DFT results

orthorhombic AgAuF<sub>4</sub> (silver tetrafluoroaurate) (Immm, No. 71)
functional: r²SCAN+rVV10
convex hull distance ΔE<sub>hull</sub>: 131 meV/atom
cohesive energy E<sub>c</sub>: 2.92 eV per atom
ρ: 6.79 g/cc
formation energy with SOC: -1.179 eV per atom

orthorhombic AgOsCl<sub>2</sub>F<sub>6</sub> (Cmmm, No. 65)
functional: r²SCAN+rVV10
convex hull distance ΔE<sub>hull</sub>: 47 meV/atom
cohesive energy E<sub>c</sub>: 3.45 eV per atom
ρ: 4.20 g/cc
formation energy with SOC: -1.477 eV per atom